PBEsol predicts that orthorhombic Al5P2As2Sb in Imm2, #44 has a conventional cell volume of 459.6 Å³, a number of formula units Z of 2 and a volume per atom of 22.98 Å³. r2SCAN gives triclinic Ga3InSe6 in P1, #1 a conventional cell volume of 264.7 Å³, a number of atoms in the cell of 10 and a volume per atom of 26.47 Å³. r2SCAN+rVV10 predicts that tetragonal WSi2 has a conventional cell volume of 80.10 Å³ and a number of formula units Z of 2. r2SCAN predicts that La3Sc2Ge3 in P4/mmm has a conventional cell volume of 224.1 Å³ and a number of atoms in the cell of 8.